First-principles data

r2SCAN+U run on LiAc3V2O9 (C2) finished: electron density of states mass = 4.9 m_e, effective density of conduction states at 300 K = 2.7e+20 per cm³, distance to the next conduction band of its spin = 0.33 eV, hole mass = 6.2 m_e, hole density of states mass = 4.9 m_e, effective density of valence states at 300 K = 2.7e+20 per cm³
r2SCAN+rVV10 run on Tl4Pu3TiS8 (R-3m) finished: electron density of states mass = 9.6 m_e, effective density of conduction states at 300 K = 7.5e+20 per cm³, distance to the next conduction band of its spin = 0.00 eV, distance to the conduction bottom of the other spin = 0.37 eV, hole mass = 8.9 m_e, hole density of states mass = 8.8 m_e
DFT-r2SCAN run on monoclinic CuInTiS₃ (copper indium titanium sulfide) (#11) finished: electron density of states mass = 1.5 m_e, effective density of conduction states at 300 K = 4.8e+19 per cm³, distance to the next conduction band = 0.10 eV, hole mass = 0.62 m_e, hole density of states mass = 0.89 m_e, effective density of valence states at 300 K = 2.1e+19 per cm³
r2SCAN+rVV10 run on rhombohedral Na₂TlBiBr₆ (sodium thallium bismuth bromide) (#146) finished: electron density of states mass = 7.8 m_e, effective density of conduction states at 300 K = 5.5e+20 per cm³, distance to the next conduction band = 0.00 eV, hole mass = 1.2 m_e, hole density of states mass = 1.1 m_e, effective density of valence states at 300 K = 2.9e+19 per cm³
r2SCAN+U run on triclinic CrSn₂V₃(PO₄)₆ (#1) finished: electron density of states mass = 13 m_e, effective density of conduction states at 300 K = 1.2e+21 per cm³, distance to the next conduction band of its spin = 0.00 eV, distance to the conduction bottom of the other spin = 0.98 eV, hole mass = 37 m_e, hole density of states mass = 12 m_e
DFT-r2SCAN run on monoclinic Ba₂ZnSi₂O₇ (#15) finished: electron density of states mass = 0.43 m_e, effective density of conduction states at 300 K = 7.1e+18 per cm³, distance to the next conduction band = 0.91 eV, hole mass = 3.3 m_e, hole density of states mass = 4.2 m_e, effective density of valence states at 300 K = 2.2e+20 per cm³
r2SCAN+rVV10 run on C3H6P2O3 (Pmn21) finished: electron density of states mass = 5.9 m_e, effective density of conduction states at 300 K = 3.6e+20 per cm³, distance to the next conduction band = 0.00 eV, hole mass = 7.4 m_e, hole density of states mass = 14 m_e, effective density of valence states at 300 K = 1.3e+21 per cm³
r2SCAN+rVV10 run on triclinic C₁₆H₁₄MnN₃O₄ (#2) finished: electron density of states mass = 7.0 m_e, effective density of conduction states at 300 K = 4.6e+20 per cm³, distance to the next conduction band = 0.03 eV, hole mass = 14 m_e, hole density of states mass = 12 m_e, effective density of valence states at 300 K = 9.8e+20 per cm³
DFT-r2SCAN run on cubic PdHfF₆ (palladium hafnium fluoride) (#225) finished: electron density of states mass = 41 m_e, effective density of conduction states at 300 K = 6.6e+21 per cm³, distance to the next conduction band of its spin = 0.00 eV, hole mass = 25 m_e, hole density of states mass = 44 m_e, effective density of valence states at 300 K = 7.4e+21 per cm³
r2SCAN+rVV10 run on C4H10CuN12 (P21/c) finished: electron density of states mass = 11 m_e, effective density of conduction states at 300 K = 9.1e+20 per cm³, distance to the next conduction band of its spin = 0.00 eV, distance to the conduction bottom of the other spin = 2.24 eV, hole mass = 6.7 m_e, hole density of states mass = 5.0 m_e
r2SCAN+rVV10 run on monoclinic BaBSe₃ (#14) finished: electron density of states mass = 2.7 m_e, effective density of conduction states at 300 K = 1.1e+20 per cm³, distance to the next conduction band = 0.00 eV, hole mass = 1.3 m_e, hole density of states mass = 1.9 m_e, effective density of valence states at 300 K = 6.4e+19 per cm³
DFT-r2SCAN run on rhombohedral Tl₂NpTa₃O₁₂ (thallium neptunium tantalum oxide) (#166) finished: electron density of states mass = 36 m_e, effective density of conduction states at 300 K = 5.5e+21 per cm³, distance to the next conduction band = 0.53 eV, hole mass = 2.1 m_e, hole density of states mass = 3.9 m_e, effective density of valence states at 300 K = 1.9e+20 per cm³
r2SCAN+rVV10 run on KPrGeS4 (P21) finished: electron density of states mass = 2.2 m_e, effective density of conduction states at 300 K = 8.4e+19 per cm³, distance to the next conduction band = 0.38 eV, hole mass = 0.87 m_e, hole density of states mass = 2.2 m_e, effective density of valence states at 300 K = 8.3e+19 per cm³
DFT-r2SCAN run on monoclinic neodymium(III) tungstate (#15) finished: electron density of states mass = 1.9 m_e, effective density of conduction states at 300 K = 6.7e+19 per cm³, distance to the next conduction band = 0.12 eV, hole mass = 6.3 m_e, hole density of states mass = 6.1 m_e, effective density of valence states at 300 K = 3.8e+20 per cm³
r2SCAN+U run on monoclinic Li₂CrO₃ (lithium chromium oxide) (#15) finished: electron density of states mass = 11 m_e, effective density of conduction states at 300 K = 9.5e+20 per cm³, distance to the next conduction band of its spin = 0.00 eV, hole mass = 4.5 m_e, hole density of states mass = 4.5 m_e, effective density of valence states at 300 K = 2.4e+20 per cm³
DFT-r2SCAN run on Cd2Si2AsP3 (C2) finished: electron density of states mass = 0.38 m_e, effective density of conduction states at 300 K = 5.8e+18 per cm³, distance to the next conduction band = 0.56 eV, hole mass = 0.39 m_e, hole density of states mass = 0.41 m_e, effective density of valence states at 300 K = 6.7e+18 per cm³
r2SCAN+U run on CdNiPuO6 (C2/c) finished: electron density of states mass = 8.7 m_e, effective density of conduction states at 300 K = 6.4e+20 per cm³, distance to the next conduction band of its spin = 0.51 eV, hole mass = 6.5 m_e, hole density of states mass = 9.8 m_e, effective density of valence states at 300 K = 7.7e+20 per cm³
r2SCAN+rVV10 run on cubic Cs₂CeUSe₆ (cesium cerium uranium selenide) (#225) finished: electron density of states mass = 35 m_e, effective density of conduction states at 300 K = 5.2e+21 per cm³, distance to the next conduction band = 0.04 eV, hole mass = 0.46 m_e, hole density of states mass = 2.3 m_e, effective density of valence states at 300 K = 8.9e+19 per cm³
r2SCAN+U run on rutile-type cobalt difluoride finished: electron density of states mass = 22 m_e, effective density of conduction states at 300 K = 2.7e+21 per cm³, distance to the next conduction band of its spin = 0.92 eV, hole mass = 8.4 m_e, hole density of states mass = 21 m_e, effective density of valence states at 300 K = 2.5e+21 per cm³
DFT-r2SCAN run on monoclinic Rb₂BaAs₂O₆ (#12) finished: electron density of states mass = 1.3 m_e, effective density of conduction states at 300 K = 3.8e+19 per cm³, distance to the next conduction band = 1.03 eV, hole mass = 1.7 m_e, hole density of states mass = 3.7 m_e, effective density of valence states at 300 K = 1.8e+20 per cm³
r2SCAN+rVV10 run on tetragonal BiAl₂Te₄ (bismuth aluminum telluride) (#126) finished: electron density of states mass = 3.7 m_e, effective density of conduction states at 300 K = 1.8e+20 per cm³, distance to the next conduction band = 0.00 eV, hole mass = 0.57 m_e, hole density of states mass = 1.2 m_e, effective density of valence states at 300 K = 3.4e+19 per cm³
DFT-r2SCAN run on orthorhombic RbLiHfO₃ (rubidium lithium hafnium oxide) (#63) finished: electron density of states mass = 2.5 m_e, effective density of conduction states at 300 K = 9.8e+19 per cm³, distance to the next conduction band = 1.20 eV, hole mass = 4.4 m_e, hole density of states mass = 18 m_e, effective density of valence states at 300 K = 2e+21 per cm³
r2SCAN+rVV10 run on triclinic C₂₆H₁₈Br₄CuN₄O₂ (#2) finished: electron density of states mass = 10 m_e, effective density of conduction states at 300 K = 8.1e+20 per cm³, distance to the next conduction band of its spin = 1.78 eV, distance to the conduction bottom of the other spin = 1.79 eV, hole mass = 3.7 m_e, hole density of states mass = 4.4 m_e
r2SCAN+U+rVV10 run on KNiRuCl6 (P312) finished: electron density of states mass = 14 m_e, effective density of conduction states at 300 K = 1.3e+21 per cm³, distance to the next conduction band of its spin = 1.32 eV, hole mass = 12 m_e, hole density of states mass = 9.2 m_e, effective density of valence states at 300 K = 7e+20 per cm³
DFT-r2SCAN run on trigonal K₂Bi₂Al₂O₇ (potassium bismuth aluminum oxide) (#164) finished: electron density of states mass = 1.1 m_e, effective density of conduction states at 300 K = 2.9e+19 per cm³, distance to the next conduction band = 1.23 eV, hole mass = 2.2 m_e, hole density of states mass = 4.0 m_e, effective density of valence states at 300 K = 2e+20 per cm³
r2SCAN+rVV10 run on C30H28N2O4S4 (P-1) finished: electron density of states mass = 2.5 m_e, effective density of conduction states at 300 K = 9.8e+19 per cm³, distance to the next conduction band = 0.31 eV, hole mass = 19 m_e, hole density of states mass = 7.8 m_e, effective density of valence states at 300 K = 5.5e+20 per cm³
r2SCAN+rVV10 run on hexagonal LuHI₂ (#194) finished: electron density of states mass = 3.1 m_e, effective density of conduction states at 300 K = 1.4e+20 per cm³, distance to the next conduction band = 0.48 eV, hole mass = 0.94 m_e, hole density of states mass = 1.6 m_e, effective density of valence states at 300 K = 5.1e+19 per cm³
r2SCAN+U+rVV10 run on trigonal sodium hexachloromolybdate(III) (#163) finished: electron density of states mass = 5.1 m_e, effective density of conduction states at 300 K = 2.9e+20 per cm³, distance to the next conduction band of its spin = 0.00 eV, distance to the conduction bottom of the other spin = 0.42 eV, hole mass = 5.3 m_e, hole density of states mass = 9.0 m_e
DFT-r2SCAN run on Rb3ScTa2O8 (P-3m1) finished: electron density of states mass = 2.3 m_e, effective density of conduction states at 300 K = 8.6e+19 per cm³, distance to the next conduction band = 0.00 eV, hole mass = 3.3 m_e, hole density of states mass = 8.3 m_e, effective density of valence states at 300 K = 6e+20 per cm³
r2SCAN+rVV10 run on monoclinic C₁₄H₁₂Cl₂N₂O₂Os (#15) finished: electron density of states mass = 6.6 m_e, effective density of conduction states at 300 K = 4.3e+20 per cm³, distance to the next conduction band = 0.03 eV, hole density of states mass = 22 m_e, effective density of valence states at 300 K = 2.6e+21 per cm³, distance to the next valence band = 0.00 eV
DFT-r2SCAN run on tetragonal CsCuF₄ (cesium copper fluoride) (#140) finished: electron density of states mass = 15 m_e, effective density of conduction states at 300 K = 1.4e+21 per cm³, distance to the next conduction band = 0.00 eV, hole mass = 15 m_e, hole density of states mass = 20 m_e, effective density of valence states at 300 K = 2.2e+21 per cm³
r2SCAN+rVV10 run on Tl3LaEr2Te6 (C2/m) finished: electron density of states mass = 2.9 m_e, effective density of conduction states at 300 K = 1.2e+20 per cm³, distance to the next conduction band = 0.00 eV, hole mass = 0.25 m_e, hole density of states mass = 0.24 m_e, effective density of valence states at 300 K = 3e+18 per cm³